Task: estimate the rVV10 result for Nb4Se3S5 in Cm, monoclinic.
Answer: volume of the unit cell 503.7 Å³ and number of formula units Z 2

Task: estimate the PW91 result for GeSi2 in C2/m, monoclinic.
Answer: conventional cell volume (12 atoms) 261.4 Å³ and volume per atom 21.78 Å³

Q: What does PET-OMat-S (machine-learned potential) give for PbIn4P4Se in R3m, rhombohedral?
A: The conventional cell volume (hexagonal axes) is 862.6 Å³, the number of atoms in the cell is 30 and the volume per atom is 28.75 Å³.

Task: estimate the DFT (r2SCAN) result for MnAs in P63/mmc (remark: doubtful).
Answer: unit cell volume 69.77 Å³, number of formula units Z 2 and volume per atom 17.44 Å³